r²SCAN predicts that MnFeSi in Pnma has a resistivity times mean free path along worst axis of 25.8 ×10⁻¹⁶ Ω m² and a spin polarisation of current of 42 %.
r²SCAN+rVV10 gives Cu2ZnMnTe4 in I-42m a resistivity times mean free path along worst axis of 31.3 ×10⁻¹⁶ Ω m² and a spin polarisation of current of 91 %.
r²SCAN+rVV10 gives CaInAs in P4/nmm a resistivity times mean free path along worst axis of 53.7 ×10⁻¹⁶ Ω m².
r²SCAN+rVV10 predicts that Sn3Bi in Immm has a resistivity times mean free path along worst axis of 9.30 ×10⁻¹⁶ Ω m².
r²SCAN predicts that Sr₂Ir₄InSn₃ in P4̄m2 has a resistivity times mean free path along worst axis of 35.3 ×10⁻¹⁶ Ω m².
r²SCAN gives Zr3Pt2AuZn3 in P-62m a resistivity times mean free path along worst axis of 33.1 ×10⁻¹⁶ Ω m².
r²SCAN predicts that ZrPd₇Al₂ in I4/mmm has a resistivity times mean free path along worst axis of 49.2 ×10⁻¹⁶ Ω m².
r²SCAN gives AgAu₂Al₂ in P4/mbm a resistivity times mean free path along worst axis of 14.4 ×10⁻¹⁶ Ω m².
r²SCAN+rVV10 predicts that TlYbInTe₃ in Cmcm has a resistivity times mean free path along worst axis of 290 ×10⁻¹⁶ Ω m² and a spin polarisation of current of 28 %.
r²SCAN predicts that Nb6SnSb in Amm2 has a resistivity times mean free path along worst axis of 29.2 ×10⁻¹⁶ Ω m².
r²SCAN predicts that Y₅Ir₄Si₁₀ in P4/mbm has a resistivity times mean free path along worst axis of 45.8 ×10⁻¹⁶ Ω m².
r²SCAN gives KCo₂As₂ in I4/mmm a resistivity times mean free path along worst axis of 119 ×10⁻¹⁶ Ω m².
r²SCAN predicts that GdCuPb in P6₃/mmc has a resistivity times mean free path along worst axis of 70.9 ×10⁻¹⁶ Ω m².
r²SCAN gives Dy₃Ir₃Ga₈ in Immm a resistivity times mean free path along worst axis of 35.3 ×10⁻¹⁶ Ω m².
r²SCAN+rVV10 predicts that BaScBi₂ in C2/m has a resistivity times mean free path along worst axis of 273 ×10⁻¹⁶ Ω m².
r²SCAN predicts that La2NiIr3Al4 in P-4m2 has a resistivity times mean free path along worst axis of 24.1 ×10⁻¹⁶ Ω m².
r²SCAN predicts that ScAlB₄ in Pbam has a resistivity times mean free path along worst axis of 32.4 ×10⁻¹⁶ Ω m².
r²SCAN predicts that Rh3InSnS2 in R-3m has a resistivity times mean free path along worst axis of 103 ×10⁻¹⁶ Ω m².
r²SCAN+rVV10 gives Ca2HgSb in Amm2 a resistivity times mean free path along worst axis of 156 ×10⁻¹⁶ Ω m².
r²SCAN gives Ca₃Pd₈Pt in R3̄m a resistivity times mean free path along worst axis of 31.1 ×10⁻¹⁶ Ω m².
r²SCAN predicts that La₂Ni₄Sn₃Sb in P4̄m2 has a resistivity times mean free path along worst axis of 25.2 ×10⁻¹⁶ Ω m².
r²SCAN predicts that Au5Si in Cm has a resistivity times mean free path along worst axis of 19.7 ×10⁻¹⁶ Ω m².
r²SCAN+rVV10 predicts that Ba2RhCu in R3m has a resistivity times mean free path along worst axis of 65.8 ×10⁻¹⁶ Ω m².
r²SCAN gives GdCu₂ in Imma a resistivity times mean free path along worst axis of 21.4 ×10⁻¹⁶ Ω m².